AgLi₂Mg (space group Fm-3m, No. 225), (111) surface plane / r2SCAN / surface energy per unit area: 0.69 J/m^2
ZnC₄H₂O₄·2H₂O (space group Cc, No. 9), (131) surface plane / r2SCAN+rVV10 (remark: may be polar) / surface energy per unit area: 0.47 J/m^2
CoNi₂Si₃V₃ (space group Pnma, No. 62), (010) surface plane / r2SCAN / surface energy per unit area: 2.63 J/m^2
hexagonal MnPtGa (space group P63/mmc), (10-10) surface, ending in half a plane of Mn over PtGa / r2SCAN / surface energy per unit area: 1.75 J/m^2
GaNiRuV (space group I-4m2, No. 119), (100) surface plane, 7.6 Å film / HSE06 (remark: doubtful: it includes the strain energy of another functional's geometry) / surface energy per unit area: 2.68 J/m^2
Li₂S₄SiZn (space group I-4, No. 82), (100) surface plane, 13.8 Å film / PBEsol / surface energy per unit area: 0.58 J/m^2
Pd₂Sn₂Sr (space group P2₁/m, No. 11), (013) surface plane / r2SCAN / surface energy per unit area: 0.83 J/m^2
AuHg₃Mg₄ (space group P4/mmm, No. 123), (103) surface plane / r2SCAN / surface energy per unit area: 0.73 J/m^2
orthorhombic Cu₂GeMnS₄, (120) surface plane, CuS termination above MnS and S / r2SCAN / surface energy per unit area: 0.34 J/m^2
Sr(N3)2 (space group Fddd), (011) surface, ending in N over N, N and Sr / r2SCAN / surface energy per unit area: 0.24 J/m^2
IrPdTe₃ (space group Cmc2₁, No. 36), (110) surface plane, 8.0 Å film / PBEsol / surface energy per unit area: 0.79 J/m^2
Ge₂IrLa₃ (space group Pnma, No. 62), (201) surface plane / r2SCAN / surface energy per unit area: 0.93 J/m^2
Sn2V3S6 (space group R-3), (2-1-13) surface / r2SCAN (remark: perhaps lowered by a distortion) / surface energy per unit area: 0.41 J/m^2
CN₄Ti₈ (space group R-3m, No. 166), (0001) surface plane, a half layer of C termination above 4 Ti / r2SCAN / surface energy per unit area: 2.88 J/m^2
zinc-blende GaP, (100) surface plane, a half layer of Ga termination above P / r2SCAN / surface energy per unit area: 1.26 J/m^2 [measured: surface energy 2.6 J/m² (single crystal, (100) face, indentation bend fracture)]
Ba₂Si (space group Pnma, No. 62), (100) surface plane, Ba termination above Ba and 2 Si / r2SCAN (remark: The ionisation energy lies outside the usual range, so it may be wrong) / surface energy per unit area: 0.52 J/m^2
BaLaAlGeO6 (space group F-43m), (210) surface / r2SCAN / surface energy per unit area: 1.39 J/m^2
Cu₅Si₃ (space group P6₃/mcm, No. 193), (11-20) surface plane / r2SCAN (remark: perhaps lowered by a distortion) / surface energy per unit area: 0.46 J/m^2
Ca₃O₆Te (space group P2₁/c, No. 14), (001) surface plane / r2SCAN / surface energy per unit area: 1.28 J/m^2
O₃P₂ (space group P-1, No. 2), (01-3) surface plane / r2SCAN+rVV10 / surface energy per unit area: 0.86 J/m^2
Pb₃SbTe₂ (space group P-3m1, No. 164), (10-13) surface plane / r2SCAN+rVV10 / surface energy per unit area: 0.38 J/m^2
hcp Hf (space group P63/mmc), (10-10) surface, ending in Hf over Hf / r2SCAN / surface energy per unit area: 2.07 J/m^2
HHfMnSi (space group P4/nmm, No. 129), (102) surface plane / r2SCAN / surface energy per unit area: 1.57 J/m^2
Ga₃NiSr (space group I4mm, No. 107), (100) surface plane, 10.7 Å film / HSE12s (remark: doubtful: it includes the strain energy of another functional's geometry) / surface energy per unit area: 0.96 J/m^2
Sc₁₁Se₆Te₁₂ (space group C2/m, No. 12), (001) surface plane / r2SCAN+rVV10 / surface energy per unit area: 0.14 J/m^2
Ca₂S₅Sb₂ (space group P2₁/c, No. 14), (100) surface plane / r2SCAN+rVV10 / surface energy per unit area: 0.43 J/m^2
Ir₂Ni (space group Pnma, No. 62), (001) surface plane, 3.9 Å film / PET-OMat-S (machine-learned potential) / surface energy per unit area: 2.35 J/m^2
La₂O₂Zn (space group I4/mmm, No. 139), (102) surface plane / r2SCAN / surface energy per unit area: 0.54 J/m^2
K₂Mo₂O₇ (space group P-1, No. 2), (100) surface plane, O termination above O / r2SCAN / surface energy per unit area: 0.32 J/m^2
O₄TiW (space group C2/m, No. 12), (11-1) surface plane / r2SCAN+rVV10 / surface energy per unit area: 1.56 J/m^2
Tl5Br4I (space group I4/mmm), (110) surface, 6.6 Å film / r2SCAN / surface energy per unit area: 0.07 J/m^2
CoFe₃ (space group P4/mmm, No. 123), (210) surface plane / r2SCAN / surface energy per unit area: 2.82 J/m^2